{"compound": "tetragonal Al₂Ni₉Ta", "space_group": "No. 123", "method": "r2SCAN", "imaginary dielectric function ε_2 (interband only) at 3 eV": 16, "imaginary dielectric function ε_2 (interband only) at 5 eV": 7.8}
{"compound": "monoclinic GaAu₂Sr₂", "space_group": "No. 15", "method": "r2SCAN", "imaginary dielectric function ε_2 (interband only) at 0.5 eV": 74, "imaginary dielectric function ε_2 (interband only) at 0.75 eV": 57, "imaginary dielectric function ε_2 (interband only) at 1 eV": 36, "imaginary dielectric function ε_2 (interband only) at 1.25 eV": 26, "imaginary dielectric function ε_2 (interband only) at 1.5 eV": 21, "imaginary dielectric function ε_2 (interband only) at 2 eV": 11}
{"compound": "rhombohedral CuPt₃Ba₈", "space_group": "No. 166", "method": "r²SCAN+rVV10", "imaginary dielectric function ε_2 (interband only) at 3 eV": 3.1, "imaginary dielectric function ε_2 (interband only) at 5 eV": 4.4}
{"compound": "orthorhombic Ga₂Sr₂BaGe₂", "space_group": "No. 71", "method": "r2SCAN", "imaginary dielectric function ε_2 (interband only) at 0.5 eV": 6.5, "imaginary dielectric function ε_2 (interband only) at 0.75 eV": 5.3, "imaginary dielectric function ε_2 (interband only) at 1 eV": 8.2, "imaginary dielectric function ε_2 (interband only) at 1.25 eV": 10, "imaginary dielectric function ε_2 (interband only) at 1.5 eV": 13, "imaginary dielectric function ε_2 (interband only) at 2 eV": 13}
{"compound": "tetragonal Ga₃ZnAu₄Y₂", "space_group": "No. 115", "method": "r2SCAN", "imaginary dielectric function ε_2 (interband only) at 3 eV": 9.1, "imaginary dielectric function ε_2 (interband only) at 5 eV": 7.5}
{"compound": "MoPd2Cu", "space_group": "P4/mmm", "method": "r2SCAN", "imaginary dielectric function ε_2 (interband only) at 3 eV": 20, "imaginary dielectric function ε_2 (interband only) at 5 eV": 7.8}
{"compound": "monoclinic Sc₆Ge₂PS₃", "space_group": "No. 12", "method": "r2SCAN", "imaginary dielectric function ε_2 (interband only) at 0.5 eV": 4.9, "imaginary dielectric function ε_2 (interband only) at 0.75 eV": 8.6, "imaginary dielectric function ε_2 (interband only) at 1 eV": 11, "imaginary dielectric function ε_2 (interband only) at 1.25 eV": 12, "imaginary dielectric function ε_2 (interband only) at 1.5 eV": 13, "imaginary dielectric function ε_2 (interband only) at 2 eV": 13}
{"compound": "tetragonal AlAu₂BaGe", "space_group": "No. 129", "method": "r2SCAN", "imaginary dielectric function ε_2 (interband only) at 0.5 eV": 45, "imaginary dielectric function ε_2 (interband only) at 0.75 eV": 34, "imaginary dielectric function ε_2 (interband only) at 1 eV": 21, "imaginary dielectric function ε_2 (interband only) at 1.25 eV": 15, "imaginary dielectric function ε_2 (interband only) at 1.5 eV": 18, "imaginary dielectric function ε_2 (interband only) at 2 eV": 16}